[r²SCAN] monoclinic RhRuY4 (No. 15): C46 = 1.1 GPa
[r2SCAN+U] monoclinic TiCoPr2O6 (No. 14): C11 = 280 GPa, C12 = 131 GPa, C13 = 130 GPa, C22 = 226 GPa, C23 = 125 GPa, C33 = 270 GPa
[r2SCAN+U] monoclinic TiP3O9 (No. 9): C11 = 116 GPa, C12 = 30.5 GPa, C13 = 18.9 GPa, C22 = 107 GPa, C23 = 31.6 GPa, C33 = 79.7 GPa
[r²SCAN] BaPd2O4 (I41/a): C11 = 105 GPa, C12 = 77.6 GPa, C13 = 82.4 GPa, C33 = 250 GPa, C44 = 34.3 GPa, C66 = 31.6 GPa
[r²SCAN] monoclinic Al7BN8 (No. 8): C11 = 415 GPa, C12 = 109 GPa, C13 = 113 GPa, C22 = 421 GPa, C23 = 140 GPa, C33 = 429 GPa
[r²SCAN] Rb2B4O7 (P-1): C45 = 4.5 GPa, C46 = 2.1 GPa, C56 = -2.3 GPa
[r²SCAN] cubic SnCo4S8 (No. 216): C11 = 117 GPa, C12 = 64.8 GPa, C44 = 53.5 GPa
[r²SCAN] hexagonal Co2SbTe (No. 187): C11 = 149 GPa, C12 = 49.4 GPa, C13 = 55.7 GPa, C33 = 165 GPa, C44 = 54.0 GPa